{"compound": "GaRhO₄", "space_group": "P2₁/c", "method": "r2SCAN", "2p orbital population per O atom (occupied states)": 4.8, "occupied O 2p band center relative to the Fermi level [eV]": -3.28}
{"compound": "SrPtGaAl₂", "space_group": "I4mm", "method": "r2SCAN", "5d orbital population per Pt atom (occupied states)": 9.1, "occupied Pt 5d band center relative to the Fermi level [eV]": -3.78, "4s orbital population per Ga atom (occupied states)": 1.2, "occupied Ga 4s band center relative to the Fermi level [eV]": -6.27, "4p orbital population per Ga atom (occupied states)": 2.6, "occupied Ga 4p band center relative to the Fermi level [eV]": -2.41}
{"compound": "Hf₆Co₇Ga₁₆", "space_group": "Fm3̄m", "method": "r2SCAN", "5d orbital population per Hf atom (occupied states)": 3.2, "occupied Hf 5d band center relative to the Fermi level [eV]": -2.48, "3d orbital population per Co atom (occupied states)": 8.0, "occupied Co 3d band center relative to the Fermi level [eV]": -1.83, "4s orbital population per Ga atom (occupied states)": 1.0, "occupied Ga 4s band center relative to the Fermi level [eV]": -7.37}
{"compound": "Yb2Ni12P7", "space_group": "P-6", "method": "r2SCAN", "5d orbital population per Yb atom (occupied states)": 2.4, "4f orbital population per Yb atom (occupied states)": 13.6, "occupied Yb 4f band center relative to the Fermi level [eV]": -0.43, "3d orbital population per Ni atom (occupied states)": 8.8, "occupied Ni 3d band center relative to the Fermi level [eV]": -2.49, "3p orbital population per P atom (occupied states)": 3.8}
{"compound": "BaCaCu₂Ga₂", "space_group": "P3̄m1", "method": "r2SCAN", "4p orbital population per Ga atom (occupied states)": 2.9, "occupied Ga 4p band center relative to the Fermi level [eV]": -1.72}
{"compound": "BaMnGa₃", "space_group": "Pm3̄m", "method": "r2SCAN", "4p orbital population per Ga atom (occupied states)": 2.2, "occupied Ga 4p band center relative to the Fermi level [eV]": -2.12}
{"compound": "BiO₂", "space_group": "Pmc2₁", "method": "r2SCAN", "6s orbital population per Bi atom (occupied states)": 1.4, "DOS-weighted average of E − E_VBM over occupied Bi 6s states [eV]": -8.75, "6p orbital population per Bi atom (occupied states)": 1.2, "DOS-weighted average of E − E_VBM over occupied Bi 6p states [eV]": -3.85, "2p orbital population per O atom (occupied states)": 4.9, "DOS-weighted average of E − E_VBM over occupied O 2p states [eV]": -2.45}
{"compound": "CuMgF₅", "space_group": "P2₁/c", "method": "r2SCAN", "3d orbital population per Cu atom (occupied states)": 8.6, "DOS-weighted average of E − E_VBM over occupied Cu 3d states [eV]": -3.28, "2p orbital population per F atom (occupied states)": 5.7, "DOS-weighted average of E − E_VBM over occupied F 2p states [eV]": -1.99}
{"compound": "Pd₃BiP", "space_group": "Pnma", "method": "r2SCAN", "4d orbital population per Pd atom (occupied states)": 9.2, "occupied Pd 4d band center relative to the Fermi level [eV]": -3.27, "6s orbital population per Bi atom (occupied states)": 1.9, "occupied Bi 6s band center relative to the Fermi level [eV]": -10.84, "6p orbital population per Bi atom (occupied states)": 3.0, "occupied Bi 6p band center relative to the Fermi level [eV]": -3.48}
{"compound": "Pd₃Ag₃Au₂", "space_group": "Immm", "method": "r2SCAN", "4d orbital population per Pd atom (occupied states)": 9.5, "occupied Pd 4d band center relative to the Fermi level [eV]": -1.92, "4d orbital population per Ag atom (occupied states)": 9.8, "occupied Ag 4d band center relative to the Fermi level [eV]": -4.25, "5d orbital population per Au atom (occupied states)": 9.8, "occupied Au 5d band center relative to the Fermi level [eV]": -4.11}
{"compound": "CaMgAg2", "space_group": "P4/mmm", "method": "r2SCAN", "4d orbital population per Ag atom (occupied states)": 9.9, "occupied Ag 4d band center relative to the Fermi level [eV]": -5.16}
{"compound": "Ba2CaAg2", "space_group": "P4/mbm", "method": "r2SCAN", "5p orbital population per Ba atom (occupied states)": 6.0, "occupied Ba 5p band center relative to the Fermi level [eV]": -14.36, "4d orbital population per Ag atom (occupied states)": 9.9, "occupied Ag 4d band center relative to the Fermi level [eV]": -4.98}
{"compound": "MgAgInGa", "space_group": "R3m", "method": "r2SCAN", "4s orbital population per Ga atom (occupied states)": 1.3, "occupied Ga 4s band center relative to the Fermi level [eV]": -6.59, "4p orbital population per Ga atom (occupied states)": 2.8, "occupied Ga 4p band center relative to the Fermi level [eV]": -3.05}
{"compound": "AuNb(PO4)2", "space_group": "C2/m", "method": "r2SCAN", "5d orbital population per Au atom (occupied states)": 9.5, "DOS-weighted average of E − E_VBM over occupied Au 5d states [eV]": -0.86, "4d orbital population per Nb atom (occupied states)": 2.5, "DOS-weighted average of E − E_VBM over occupied Nb 4d states [eV]": -6.20, "3p orbital population per P atom (occupied states)": 1.0, "DOS-weighted average of E − E_VBM over occupied P 3p states [eV]": -6.69}
{"compound": "C₈H₄ClNO₂Te", "space_group": "P2₁/c", "method": "r2SCAN+rVV10", "3p orbital population per Cl atom (occupied states)": 5.5, "DOS-weighted average of E − E_VBM over occupied Cl 3p states [eV]": -2.43}
{"compound": "La₃MnPd₁₂", "space_group": "P4/mmm", "method": "r2SCAN", "4d orbital population per Pd atom (occupied states)": 9.3, "occupied Pd 4d band center relative to the Fermi level [eV]": -2.58}
{"compound": "BaMn3Fe3O11", "space_group": "Cmcm", "method": "r2SCAN+U", "2p orbital population per O atom (occupied states)": 5.1, "DOS-weighted average of E − E_VBM over occupied O 2p states [eV]": -3.81}
{"compound": "La₃Mg₂Ga", "space_group": "Cmmm", "method": "r2SCAN", "4p orbital population per Ga atom (occupied states)": 2.1, "occupied Ga 4p band center relative to the Fermi level [eV]": -1.31}
{"compound": "Rb₂MnHf₂Se₆", "space_group": "C2/m", "method": "r2SCAN+rVV10", "4p orbital population per Rb atom (occupied states)": 6.0, "DOS-weighted average of E − E_VBM over occupied Rb 4p states [eV]": -11.30, "3d orbital population per Mn atom (occupied states)": 5.3, "DOS-weighted average of E − E_VBM over occupied Mn 3d states [eV]": -2.74, "5d orbital population per Hf atom (occupied states)": 2.6, "4p orbital population per Se atom (occupied states)": 4.8}
{"compound": "Ca3Ni2Ga4", "space_group": "C2/m", "method": "r2SCAN", "3d orbital population per Ni atom (occupied states)": 8.9, "occupied Ni 3d band center relative to the Fermi level [eV]": -1.81, "4s orbital population per Ga atom (occupied states)": 1.4, "occupied Ga 4s band center relative to the Fermi level [eV]": -6.18, "4p orbital population per Ga atom (occupied states)": 2.7, "occupied Ga 4p band center relative to the Fermi level [eV]": -2.06}
{"compound": "SrCuMn₂Se₄", "space_group": "Cmcm", "method": "r2SCAN", "3d orbital population per Cu atom (occupied states)": 9.7, "occupied Cu 3d band center relative to the Fermi level [eV]": -2.40, "3d orbital population per Mn atom (occupied states)": 5.3, "occupied Mn 3d band center relative to the Fermi level [eV]": -3.43, "4p orbital population per Se atom (occupied states)": 5.1, "occupied Se 4p band center relative to the Fermi level [eV]": -2.97}
{"compound": "Mg₂Rh₅ZnAs₂", "space_group": "P4/mbm", "method": "r2SCAN", "4p orbital population per As atom (occupied states)": 3.6, "occupied As 4p band center relative to the Fermi level [eV]": -5.67}
{"compound": "RbKCuF₆", "space_group": "P312", "method": "r2SCAN", "2p orbital population per F atom (occupied states)": 5.6, "DOS-weighted average of E − E_VBM over occupied F 2p states [eV]": -1.93}
{"compound": "CsMnTiS3", "space_group": "P-1", "method": "r2SCAN", "5p orbital population per Cs atom (occupied states)": 6.0, "DOS-weighted average of E − E_VBM over occupied Cs 5p states [eV]": -9.22, "3d orbital population per Mn atom (occupied states)": 5.4, "DOS-weighted average of E − E_VBM over occupied Mn 3d states [eV]": -2.96, "3d orbital population per Ti atom (occupied states)": 2.6, "DOS-weighted average of E − E_VBM over occupied Ti 3d states [eV]": -2.55}
{"compound": "K₂PaWO₆", "space_group": "Fm3̄m", "method": "r2SCAN", "3p orbital population per K atom (occupied states)": 5.9, "occupied K 3p band center relative to the Fermi level [eV]": -14.63, "6d orbital population per Pa atom (occupied states)": 1.7, "occupied Pa 6d band center relative to the Fermi level [eV]": -5.80, "5f orbital population per Pa atom (occupied states)": 1.5, "occupied Pa 5f band center relative to the Fermi level [eV]": -4.57}
{"compound": "Ir2NbSi", "space_group": "Cmcm", "method": "r2SCAN", "5d orbital population per Ir atom (occupied states)": 8.0, "occupied Ir 5d band center relative to the Fermi level [eV]": -3.76, "4d orbital population per Nb atom (occupied states)": 4.2, "occupied Nb 4d band center relative to the Fermi level [eV]": -3.18, "3p orbital population per Si atom (occupied states)": 2.8, "occupied Si 3p band center relative to the Fermi level [eV]": -5.32}
{"compound": "Nb₂NiTe₂Se₄", "space_group": "C2/m", "method": "r2SCAN+rVV10", "3d orbital population per Ni atom (occupied states)": 8.8, "occupied Ni 3d band center relative to the Fermi level [eV]": -1.86, "4d orbital population per Nb atom (occupied states)": 4.1, "5s orbital population per Te atom (occupied states)": 1.8, "occupied Te 5s band center relative to the Fermi level [eV]": -11.35, "5p orbital population per Te atom (occupied states)": 4.1}
{"compound": "CsHgZnF₆", "space_group": "Imma", "method": "r2SCAN", "2p orbital population per F atom (occupied states)": 5.7, "occupied F 2p band center relative to the Fermi level [eV]": -2.64}
{"compound": "Ru5InSi4", "space_group": "P4/mmm", "method": "r2SCAN", "3p orbital population per Si atom (occupied states)": 2.5, "occupied Si 3p band center relative to the Fermi level [eV]": -5.05}
{"compound": "LaBi₃Ti₃O₁₂", "space_group": "Pc", "method": "r2SCAN", "5d orbital population per La atom (occupied states)": 1.1, "DOS-weighted average of E − E_VBM over occupied La 5d states [eV]": -2.77, "4f orbital population per La atom (occupied states)": 0.2, "DOS-weighted average of E − E_VBM over occupied La 4f states [eV]": -1.72, "6s orbital population per Bi atom (occupied states)": 1.8, "DOS-weighted average of E − E_VBM over occupied Bi 6s states [eV]": -8.06}
{"compound": "AgAu₈Ga₆", "space_group": "R3̄", "method": "r2SCAN", "4p orbital population per Ga atom (occupied states)": 2.2, "occupied Ga 4p band center relative to the Fermi level [eV]": -3.90}
{"compound": "Sc₅SbTe₄", "space_group": "I4/m", "method": "r2SCAN+rVV10", "5s orbital population per Te atom (occupied states)": 1.7, "occupied Te 5s band center relative to the Fermi level [eV]": -12.89, "5p orbital population per Te atom (occupied states)": 4.7, "occupied Te 5p band center relative to the Fermi level [eV]": -4.57}